## Rb2In2PbSn (#99), [001]–[110] shear strain: +1.8%
OFR2 results
strain energy per atom: 0.411 meV per atom
stress in shear: 0.135 GPa

## TaMo7 (#123), -0.8% axial strain in the [110] direction
PBEsol results
strain energy per atom: 1.297 meV per atom
σ_uniaxial (tensile > 0): -3.243 GPa

## Sc3P2Bi (#194), -1.5% axial strain in the [0001] direction
r2SCAN results
strain energy per atom: 1.695 meV per atom
σ_uniaxial (tensile > 0): -1.572 GPa

## Sn3S4Se2 (#12), -1.5% axial strain in the [010] direction
PET-MAD-S 1.6+D3(BJ) (machine-learned potential) results
strain energy per atom: 1.734 meV per atom
σ_uniaxial (tensile > 0): -1.588 GPa

## TiAu6Sn (#12), (001)-plane biaxial strain: +1.5%
MACE-MPA-0 (machine-learned potential) results
remark: doubtful: it relaxed to a cell whose proportions differ from the given one's by over 8%
strain energy per atom: 1.229 meV per atom
average of the two in-plane principal stresses (tension taken as positive): 0.679 GPa

## Sn2GeSi5 (P3m1), +1.6% biaxial strain in the (0001) plane
HSE06 results
strain energy per atom: 6.654 meV per atom
average of the two in-plane principal stresses (tension taken as positive): 2.700 GPa

## GaAl2N3 (#44), ε_biax = +2% in the (001) plane, all other strains zero
PBEsol results
strain energy per atom: 11.07 meV per atom
average of the two in-plane principal stresses (tension taken as positive): 8.072 GPa

## Zr3Rh2PdAlIn2 (#38), (001)-plane biaxial strain: -2%
HSE06 results
remark: doubtful
strain energy per atom: 9.329 meV per atom

## NbO (#221), +0.5% axial strain in the [111] direction
PET-OMat-S (machine-learned potential) results
strain energy per atom: 0.275 meV per atom
σ_uniaxial (tensile > 0): 1.322 GPa

## Ag2HgGeSSe3 (#8), ε_biax = +1% in the (001) plane, all other strains zero
r2SCAN results
strain energy per atom: 1.613 meV per atom
average of the two in-plane principal stresses (tension taken as positive): 0.991 GPa

## RuZr5N5 (#12), -1.5% axial strain in the [100] direction
PBEsol results
remark: doubtful
strain energy per atom: 2.080 meV per atom

## HfOS (#198), -1.5% axial strain in the [001] direction
PBEsol results
strain energy per atom: 1.635 meV per atom
σ_uniaxial (tensile > 0): -2.318 GPa

## Li2NaInCl6 (#146), ε_biax = -2.4% in the (10-10) plane, all other strains zero
r2SCAN results
strain energy per atom: 5.492 meV per atom
average of the two in-plane principal stresses (tension taken as positive): -1.766 GPa

## RhSn4 (#152), (11-20)-plane biaxial strain: -1%
MACE-MPA-0 (machine-learned potential) results
strain energy per atom: 1.816 meV per atom
average of the two in-plane principal stresses (tension taken as positive): -1.249 GPa

## CdAl2SnO6 (#164), (0001)-plane biaxial strain: +2%
rev-vdW-DF2 results
strain energy per atom: 2.575 meV per atom
average of the two in-plane principal stresses (tension taken as positive): 1.011 GPa

## BeZnTe2 (P-4m2), -1.6% uniaxial strain along [110]
PBEsol results
strain energy per atom: 1.071 meV per atom
σ_uniaxial (tensile > 0): -0.869 GPa